Computed values

Task: estimate the Boltzmann equation in PET-MAD, on a structure that the potential relaxed and DFT didn't, with As's mass set to 31 result for Na2Be2AsP in P-6m2 (temperature: 300, mass of: As, mass: 31.0).
Answer: share of the lattice thermal conductivity that is tunnelling between modes at 300 K by the Boltzmann equation in a learned potential, with one element's mass changed 1 %, share of the heat-carrying phonons' scattering that is by four-phonon collisions at 300 K by the Boltzmann equation in a learned potential, with one element's mass changed 19 % and free path beyond which half of the heat is carried at 300 K by the Boltzmann equation in a learned potential, with one element's mass changed 18.0 nm